First-principles data

1. Y6C2ON2 (space group C2/m): DFT-r2SCAN imaginary part of the interband dielectric function at 3 eV 5.4, imaginary part of the interband dielectric function at 5 eV 5.0
2. TiAl2 (space group Cmcm), on the lattice of MoAl2: DFT-PBEsol (remark: doubtful) direction-averaged ωp 3.940 eV, directionally averaged resistivity–mean free path product 13.34 10⁻¹⁶ Ω m²
3. SrMg4Cu (space group Pmma): DFT-r2SCAN formation energy per atom -0.1 eV/atom
4. CsLi3Sn4Br12 (space group Im-3): r2SCAN+rVV10 formation energy per atom -1.2 eV/atom